First-principles data

DFT (PBE) gives SnSi2CGe2 (P3m1) a unit-cell volume of 241.9 Å³ and a number of formula units Z of 2. r2SCAN+rVV10 predicts that Pd3Pb2Te2 (Pmmn) has a unit cell volume of 332.1 Å³ and a number of formula units Z of 2.